Q: What does DFT-PBEsol give for cubic CsGeCl3?
A: The volume of the unit cell is 140.4 Å³ and the number of formula units Z is 1.